Computed values

We ran DFT-r2SCAN on SrTiTeO₆ in P3̄1c (at 600 kelvin) and found that its median free path (heat carriers) is 12 nm, its median speed (heat carriers) is 2.9 km/s and its median lifetime (heat carriers) is 4.1 ps. When KC₃O₃ in Fddd is calculated with DFT-r2SCAN, the electron Frohlich coupling is 6.45 and the mean longitudinal polar phonon is 35 meV. We ran SOGGA on Ca6AlSnO2 in Fm-3m (+1.5% biaxial strain in the (001) plane) and found that its volume is 22.1 Å³/atom. We ran DFT-PBEsol on KInH₂ (potassium indium hydride) in Cmcm (remark: doubtful: two programs disagree under PBEsol) and found that its volume is 20.9 Å³/atom. We ran a learned potential on melt-quenched amorphous Ge₃₀Sb₉Te₂₉.₃Se₃₁.₇ (at.%) and found that its density is 4.945 g/cm³, its number density is 31.298 atoms/nm³ and its mean coordination is 2.773. When MgV₂O₄ (magnesium vanadium oxide) in I4₁/a is calculated with HSE06, on the structure from r2SCAN+U, the electronic permittivity is 4.16. When Fe2CuAl in I4/mmm is calculated with r2SCAN with spin–orbit coupling, the orbital moments (spins along c, Cu) is 0.005 μB and the orbital moments (spins along a, Cu) is 0.006 μB. We ran DFT-r2SCAN on ZrMo2Se4Te2 in Cm (remark: doubtful: it includes the strain energy of another functional's geometry) and found that its formation energy is -0.73 eV/atom. We ran DFT-r2SCAN on La3ScIn4 in P4/mmm and found that its resistivity times mean free path along worst axis is 68.6 ×10⁻¹⁶ Ω m². When the Zr-Pt compound Zr₅Pt₃ in P4̄m2 is calculated with DFT-r2SCAN, the density is 11.31 g/cm³, the mean distance to the nearest neighbour is 2.733 Å, the lattice constant a is 5.341 Å, the lattice constant c is 5.357 Å and the mean distance from the Zr site to its first shell of neighbours is 2.743 Å. When K2PdCl4 in P4/mmm is calculated with r2SCAN with spin–orbit coupling, the valence spin splitting is 0.00 meV, the valence spin splitting coefficient α is 0.00 eV Å, the conduction spin splitting is 0.00 meV and the conduction spin splitting coefficient α is 0.00 eV Å. We ran DFT-r2SCAN on YCo₂Si₂ (yttrium cobalt silicide) in I4/mmm and found that its states at the Fermi level is 0.42 per eV per atom.